Formula; Space group; System; Functional; Remark; Result
MgCd3S4; P3m1, no. 156; -1.5% uniaxial strain along [0001]; PBEsol; without LO-TO splitting; highest Γ-point phonon frequency 356 cm-1
Mg3ZnO4; I-42m, no. 121; -; HSE06; -; theoretical E_g^dir 4.487 eV
a-SbSe (atomic ratio Sb:Se = 48:52); -; -; r2SCAN+rVV10; a learned potential made the glass; "c_v (harmonic, 500 K) 0.248 J/(g K); c_v (harmonic, 600 K) 0.249 J/(g K)"
Cu2ZnGeTe4; Fmm2, no. 42; -; HSE06; doubtful: it includes the strain energy of another functional's geometry; energy relative to the ordered I-4 structure 3.652 meV atom⁻¹